DFT results

We ran r2SCAN on palmierite-type Sr3V2O8 and found that its cell volume V (hexagonal axes, Z = 3) is 548.3 Å³ and its volume per atom is 14.06 Å³. When FeTi2Ga2 in P4/mbm is calculated with MS-PBEl, the cell volume V (10 atoms) is 151.7 Å³. We ran r2SCAN on Ag2Hg2SiSe3S2 in P21 and found that its volume of the conventional unit cell is 499.4 Å³ and its number of formula units Z is 2. We ran HSE06 on Mg2Si2AsP3 in C2 and found that its unit cell volume (16 atoms) is 342.7 Å³.